Computed values

Formula & Space group & Theory & Spin magnetic moment of Mo [Bohr magnetons] \\
\hline
MoI2 & Cmce & OFR2 & 0.00 \\